compound  symmetry  method  Fröhlich coupling constant α for electrons  e⁻ polaron binding energy [meV]  electron-polaron mass m_pol [m0]  average longitudinal optical (LO) phonon energy [meV]
LaY₁₅O₂₄  C2, monoclinic  r2SCAN  2.00  148  0.87  72